DFT results

| formula | symmetry | case | method | remark | result |
|---|---|---|---|---|---|
| Al1 Ga1 O3 | Pna21 | holes | HSE06 + SOC | The holes are so heavy that they may hop rather than move in bands, which the calculation assumes | thermopower S with 1e+18 carriers/cm³ at 300 K 776 uV/K; thermopower S with 1e+19 carriers/cm³ at 300 K 578 uV/K; thermopower S with 1e+20 carriers/cm³ at 300 K 379 uV/K; thermopower S with 1e+21 carriers/cm³ at 300 K 180 uV/K |
| Fe1 Ir1 Mn2 P2 | Pmc21 | - | r2SCAN meta-GGA | - | Vzz at the Fe nucleus 2.32 ×10²¹ V/m²; EFG asymmetry parameter η at the Fe site 0.85 |
| I1 O5 Rb3 | Cmcm | - | r²SCAN shifted to the HSE06 gap | - | refractive index n along [100] at λ = 589 nm 1.71; refractive index along the b axis at 589 nm 1.68; c-axis refractive index at 589 nm 1.70 |
| NbAu2Zn | P4/mmm | - | r2SCAN meta-GGA | - | L* 78; colour parameter a* -2; CIE b* 5; CIELAB chroma C* 5 |
| Cu1 Hf1 In1 Zr1 | P4mm | - | r2SCAN meta-GGA | - | density of states at the Fermi level 0.63 per eV per atom |
| Cl2 S4 Ta1 Tl5 | Amm2 | - | r²SCAN shifted to the HSE06 gap + SOC | - | computed excess of the optical onset over the energy gap 0.56 eV; direct absorption edge (α = 10 μm⁻¹) 3.08 eV; linear absorption coefficient (direct transitions, 589 nm) 0.00 per μm; ideal solar cell efficiency for a 0.5 μm thick absorber with direct absorption only 8.8 % |
| yellow-phase RbSnI3 | Pnma | - | HSE06+D3 | - | formation energy -1.02 eV atom⁻¹ |
| B3 Ba3 Bi1 O9 | R-3 | - | r2SCAN meta-GGA | - | magnitude of CQ(B) 2.99 MHz; max. NQR freq. (B) 1.50 MHz |
| Mn2 Mo1 Ti3 | P4/mmm | - | r2SCAN meta-GGA | - | bulk modulus K 101 GPa |
| Sm(0001) [P63/mmc] grown on InAs(110) [F-43m] | - | - | r²SCAN+rVV10 | this method failed a lab check: work of separation | work per unit area to separate the interface into two free surfaces 2.27 J/m2 |
| Bi1 Ga1 Pt2 Zr2 | I-42d | - | r2SCAN meta-GGA | - | per-axis rms displacement of Zr atoms from equilibrium at 0 K 0.034 angstrom; per-axis rms displacement of Pt atoms from equilibrium at 0 K 0.029 angstrom; per-axis rms displacement of Ga atoms from equilibrium at 0 K 0.041 angstrom; per-axis rms displacement of Bi atoms from equilibrium at 0 K 0.029 angstrom |
| Ag3 F6 I2 Sb1 | C2/m | - | r2SCAN meta-GGA | - | electron effective mass at 20° from [101] 0.38 m_0; me* along b 0.40 m_0; electron effective mass at 32° from [10−1] 0.50 m_0 |
| Al3 Pt2 | I4/mmm | at the lattice parameters of Ru2Al3 | PET-MAD-S 1.6 (machine-learned potential) | - | lowest optical phonon frequency at Γ (imaginary shown as negative) 84.36 cm^-1 |
| Co3 Mn4 | R-3 | - | PBEsol+DMFT at 600 K with a fixed double counting | - | relative DMFT spectral weight of the magnetic ions at the poorer gap edge (taken as 0 for no gap or a gap set by a wide band) 0.00 % |
| Ge1 Li2 O1 S3 Yb1 | Cm | - | r2SCAN meta-GGA | - | Vzz at the Li nucleus -0.175 ×10²¹ V/m²; EFG asymmetry parameter η at the Li site 0.95; magnitude of CQ(Li) 0.169 MHz; max. NQR freq. (Li) 0.097 MHz; Vzz at the Ge nucleus -3.17 ×10²¹ V/m²; EFG asymmetry parameter η at the Ge site 0.92 |
| C1 Nb1 Se2 V1 | P3m1 | - | r²SCAN+rVV10 | - | average Bader volume per Nb atom 11.7 Å3; average Bader volume per V atom 8.6 Å3; average Bader volume per C atom 11.8 Å3; average Bader volume per Se atom 24.3 Å3 |
| Br6 Ca1 Ce1 Rb1 | P-31c | - | r²SCAN+U | - | formation energy -2.22 eV atom⁻¹ |
| Cu2CoGa | F-43m | - | r2SCAN meta-GGA | - | ⟨q_Bader⟩(Cu) -0.10 e; ⟨q_Bader⟩(Co) -0.01 e; ⟨q_Bader⟩(Ga) 0.21 e |
| Co4 Ru1 Sc5 | P4/mmm | - | r2SCAN meta-GGA | - | elastic tensor component C11 217 GPa; elastic tensor component C12 50.7 GPa; elastic tensor component C13 52.3 GPa; elastic tensor component C33 215 GPa; elastic tensor component C44 52.9 GPa; elastic tensor component C66 66.6 GPa |
| Cu1 Ge1 Sr1 | P63/mmc | (11-20) plane strained biaxially by +0.8% | PET-MAD-S 1.6 (machine-learned potential) | - | E(ε) − E(0) 0.845 meV/atom; average in-plane normal stress (+ tensile, − compressive) 0.711 GPa |
| Au5 In1 Sr1 | I-4m2 | - | r²SCAN+rVV10 | - | V/N 20.4 Å³/atom |
| As2 Ca1 Sn1 Zn1 | Cmc21 | - | r2SCAN meta-GGA | - | nearest-neighbour bond length d(Zn–As) 2.50 angstrom; nearest-neighbour bond length d(Sn–As) 2.74 angstrom; nearest-neighbour bond length d(Ca–As) 3.00 angstrom |
| Ge1 In2 Te1 | I-42d | - | r²SCAN + SOC | The undoped crystal's own electrons and holes change the coefficient by 10 μV/K or more up to 10¹⁸ per cm³ at 300 K, up to 10¹⁹ at 600 K and up to 10¹⁹ at 900 K, and the second set's often at heavier doping and lower temperature too. Those values, of which some even have their sign reversed, hang on the gap, and on giving electrons and holes the same relaxation time. r2SCAN usually makes a gap too narrow. HSE06 gives these bands a gap of 0.36 eV | undoped electrical conductivity over relaxation time at 300 K 0.085 ×10¹⁸ per Ω m s; undoped electrical conductivity over relaxation time at 600 K 0.53 ×10¹⁸ per Ω m s; undoped electrical conductivity over relaxation time at 900 K 1.3 ×10¹⁸ per Ω m s |
| Ge2 Pt5 | C2/c | - | DFT (PBEsol) | - | V/N 15.9 Å³/atom |
| Nd3Si2S8I | C2/c | - | r2SCAN meta-GGA | - | per-axis rms displacement of Nd atoms from equilibrium at 298 K 0.098 angstrom; per-axis rms displacement of Si atoms from equilibrium at 298 K 0.089 angstrom; per-axis rms displacement of S atoms from equilibrium at 298 K 0.100 angstrom; per-axis rms displacement of I atoms from equilibrium at 298 K 0.140 angstrom |
| F11 O1 V3 | P-1 | - | r²SCAN+U+rVV10 shifted to the HSE06 gap | - | long-wavelength refractive index 1.76; electronic dielectric constant 3.09; refractive index at 589 nm 1.80; long-wavelength Δn 0.214; Δn(589 nm) 0.227; Abbe number Vd 25 |
| hexagonal dipotassium hexafluoromanganate | - | - | r²SCAN+U | - | mean force-constant self-term for K 36 N/m; mean force-constant self-term for Mn 679 N/m; mean force-constant self-term for F 141 N/m |
| Au2 P7 | C2/m | - | r2SCAN meta-GGA | - | n(Au 5d) per atom summed over filled states 9.6; centroid of the occupied Au 5d PDOS (E_VBM = 0) -4.75 eV; n(P 3p) per atom summed over filled states 3.4; centroid of the occupied P 3p PDOS (E_VBM = 0) -5.16 eV |
| monoclinic hafnium(IV) oxide | P21/c | complex formed by a Si substitutional on Hf and a N substitutional on O | r2SCAN meta-GGA | some electrons of N_O–Si_Hf(-2) may be the host's own | (1−/2−) defect level above the top of the valence band 4.55 eV |
| C14H9NOS | P21 | - | r²SCAN+rVV10 | - | V/N 10.6 Å³/atom |
| ThAs2 | Pnma | - | HSE06 + SOC | - | thermoelectric power of the undoped crystal parallel to the c axis at 300 K 21 uV/K; thermoelectric power of the undoped crystal parallel to the c axis at 600 K 42 uV/K; thermoelectric power of the undoped crystal parallel to the c axis at 900 K 54 uV/K |
| Br8 Mn1 Sn2 Sr1 | P2/m | - | r²SCAN+U+rVV10 | - | magnetic moment 0.00 μB/atom |